Computed values

compound; space group; case; functional; result; experiment
Ti5B6; Cmmm; -; r2SCAN; "nearest-neighbour spacing d(B–B) 1.76 Å; first-neighbor distance r(Ti–B) 2.33 Å"; -
MoN; P63/mmc; -; RPA@r2SCAN; ΔHf -0.40 eV per atom; MoN (phase not stated): formation enthalpy -0.363 eV/atom
orthorhombic calcium scandium telluride CaSc2Te4; Cmcm; -; r2SCAN+rVV10 shifted to the HSE06 gap; "computed excess of the optical onset over the energy gap 0.76 eV; absorption threshold for vertical transitions at α = 10 μm⁻¹ 2.16 eV; optical absorption coefficient for vertical transitions at a wavelength of 589 nm 7.9 per μm; maximum theoretical PV efficiency for a 0.5-micrometer-thick absorber (direct absorption only) 10.5 %"; -
LaZnIn3; I4mm; -; r2SCAN; "unscreened free-electron (Drude) plasma energy 3.48 eV; minimum Drude plasma frequency over polarization directions 2.29 eV; lowest plasmon frequency 11.78 eV; localized surface plasmon resonance quality factor −ε1/ε2 at 633 nm 0.13; αs (opaque sample) 36 %; light transmittance τv of a 10 nm layer 16 %"; -
monoclinic BaTeSe; Cc; at 300 K; r2SCAN+rVV10; "a-axis lattice thermal conductivity of a single 100 nm grain 0.55 W/mK; single-grain lattice thermal conductivity κl (b axis, 100 nm grain) 0.58 W/mK; lattice thermal conductivity along the c axis within a single 100 nm grain 0.65 W/mK"; -
beta-zirconium chloronitride; -; -; r2SCAN+rVV10; "magnitude of the N quadrupole coupling constant 0.295 MHz; highest-frequency N NQR line 0.222 MHz; principal component of the electric field gradient at the chlorine site 1.40 ×10²¹ V/m²; Cl quadrupolar asymmetry parameter ηQ 0.00; magnitude of the Cl quadrupole coupling constant 2.76 MHz; highest-frequency Cl NQR line 1.38 MHz"; -
Mg4PdAgAu2; R-3m; -; r2SCAN; "unscreened free-electron (Drude) plasma energy 7.18 eV; minimum Drude plasma frequency over polarization directions 6.45 eV; localized surface plasmon resonance quality factor −ε1/ε2 at 633 nm 1.1; αs (opaque sample) 18 %; light transmittance τv of a 10 nm layer 26 %; width of the hyperbolic region 0.00 eV"; -
orthorhombic CaYO(BO3); Pnma; at 300 K; r2SCAN; "lattice contribution to the thermal conductivity parallel to a 3.8 W/mK; κph ∥ b 7.4 W/mK; phonon thermal conductivity parallel to c 4.3 W/mK"; -
tetragonal yttrium silver telluride YAgTe2; P-42_1m; -; r2SCAN+SOC; "energy separation of the spin-split valence bands 1 meV; VB spin-splitting coefficient α 0.11 eV Å; energy separation of the spin-split conduction bands 0.00 meV"; -
Hf2ZrRhAu2Al3; Amm2; (010) surface, 5.8 Å film; r2SCAN; "average nearest-neighbor distance ⟨dNN⟩ 2.574 Å; film thickness t from the outermost nuclear positions 4.408 Å; smallest interatomic separation 2.508 Å"; -
KInBr3; P-3; electrons; HSE06+SOC; "S (300 K, doping 1e+18 cm⁻³) -471 uV/K; S (300 K, doping 1e+19 cm⁻³) -277 uV/K; S (300 K, doping 1e+20 cm⁻³) -111 uV/K"; -
La2O2Se; P-3m1; at 300 K; r2SCAN; "lattice contribution to the thermal conductivity 9.9 W/mK; monoisotopic lattice thermal conductivity 10 W/mK; lattice thermal conductivity including grain-boundary scattering (100 nm grains) 6.1 W/mK; phonon thermal diffusivity 5.5 mm²/s; volumetric specific heat at constant volume 1.79 MJ/(m³ K); heat-capacity-weighted relative anharmonic linewidth (% of phonon frequency) 1.7"; -
VPb2Br6; C2/m; -; LDA; average volume per atom 27.2 Å³ per atom; -
Pnma LaGaO3(100) on F-43m BP(110); -; -; r2SCAN+rVV10 with HSE06 band edges; "ΔEv (LaGaO3 relative to BP) -2.98 eV; ΔEc (LaGaO3 relative to BP) 0.57 eV"; -
orthorhombic ScIn intermetallic; Cmcm; -; r2SCAN; Sc magnetic moment 0.23 μ_B; -
orthorhombic Pt2TlSn intermetallic; Pmmn; -; r2SCAN; "CIELAB lightness 81; a* value -1; b* coordinate in CIELAB colour space 7; chroma (C*ab) 7"; -